When B2 AlNi is calculated with r2SCAN, the Drude plasma frequency is 7.3 eV, the rms Fermi velocity √⟨v_F²⟩ is 0.78 ×10⁶ m/s, the Allen–Dynes logarithmically averaged phonon energy is 20 meV, the ħω̄_2 is 24 meV, the product λ⟨ω²⟩ of electron-phonon coupling strength and mean-square phonon energy is 160 meV² and the phonon energy at which the cumulative electron-phonon coupling λ(ω) reaches half its total is 19 meV.